When C22H15F2O6P in P1, no. 1 is calculated with r²SCAN+D3(BJ) (remark: doubtful), the hole mass (harmonic mean over directions) is 2.542 m_e.

We ran DFT-r2SCAN on Sr2HfS4 in I4/mmm, no. 139 and found that its hole mass (harmonic mean over directions) is 0.801 m_e.

When ScPO4 in Cmcm is calculated with DFT-PBEsol (remark: doubtful), the hole mass (harmonic mean over directions) is 1.790 m_e.

We ran MS1 on CaAsP2 in P-1 and found that its hole mass (harmonic mean over directions) is 0.456 m_e.

When Sr2SnF8 in C2/m is calculated with DFT-r2SCAN (remark: doubtful), the hole mass (harmonic mean over directions) is 2.613 m_e.

We ran optPBE-vdW on CuAlSeS in Pm (remark: doubtful) and found that its hole mass (harmonic mean over directions) is 1.046 m_e.

We ran AK13 on H8Ni3P2O12 in P21/c (remark: doubtful) and found that its hole mass (harmonic mean over directions) is 6.355 m_e.

When NbVO5 in Cc, no. 9 (+3% uniaxial strain along [010], other dimensions held) is calculated with DFT-PBEsol, the hole mass (harmonic mean over directions) is 2.483 m_e, the energy relative to the unstrained cell is 5.149 meV/atom and the uniaxial stress, positive in tension is 5.380 GPa.

We ran GLLB-SC on beta-cristobalite SiO2 in I-42d, no. 122 and found that its hole mass (harmonic mean over directions) is 3.111 m_e.

We ran AM05 on Na2MgC2O6 in R-3m, no. 166 and found that its hole mass (harmonic mean over directions) is 1.721 m_e.

When InAl3As2P2 in P3m1, no. 156 (-1% uniaxial strain along [11-20]) is calculated with OFR2, the hole mass (harmonic mean over directions) is 0.345 m_e, the energy relative to the unstrained cell is 0.844 meV/atom and the uniaxial stress, positive in tension is -1.097 GPa.

When Li2CuPS4 in I-4 is calculated with DFT (LDA), the hole mass (harmonic mean over directions) is 1.028 m_e.

We ran revTPSS on LiMgZrAu in F-43m (remark: doubtful: the gap is so narrow that the bands may be inverted) and found that its hole mass (harmonic mean over directions) is 0.244 m_e.

When Y2H2SOSe2 in Pm is calculated with r²SCAN+D3(BJ), the hole mass (harmonic mean over directions) is 0.832 m_e.

We ran DFT (LDA) on MgZnC2N4 in P2/m, no. 10 (remark: doubtful) and found that its hole mass (harmonic mean over directions) is 0.757 m_e.

When KAlF2Cl2 in P4/mmm is calculated with PBEsol+U, the hole mass (harmonic mean over directions) is 1.401 m_e.

When In2GaAl3P6 in P-4m2, no. 115 is calculated with DFT-r2SCAN, the hole mass (harmonic mean over directions) is 0.295 m_e.

We ran DFT-r2SCAN on ZnSeO4 in I41/a, no. 88 (on the lattice of ZnMoO4) and found that its hole mass (harmonic mean over directions) is 2.716 m_e.

We ran MGGAC on TlPbGaH6 in P3m1, no. 156 and found that its hole mass (harmonic mean over directions) is 0.885 m_e.

We ran DFT-PBEsol on LaYGeN2O2 in P3m1, no. 156 and found that its hole mass (harmonic mean over directions) is 1.679 m_e.

We ran DFT-r2SCAN on CsBrCl2 in P63/mmc, no. 194 (+3% biaxial strain in the (0001) plane, other dimensions held) (remark: doubtful) and found that its hole mass (harmonic mean over directions) is 2.599 m_e.

We ran DFT-PBEsol on Mg3Cd2Zn3O8 in Cm, no. 8 (at 3 GPa) (remark: doubtful) and found that its hole mass (harmonic mean over directions) is 0.799 m_e.

We ran r²SCAN+rVV10 on Sc2O2S in P-3m1, no. 164 and found that its hole mass (harmonic mean over directions) is 0.720 m_e.

When C10H10Cl4N2Pt in C2/m, no. 12 (at 1.5 GPa) is calculated with HSE06+D3(BJ) (remark: doubtful), the hole mass (harmonic mean over directions) is 4.715 m_e.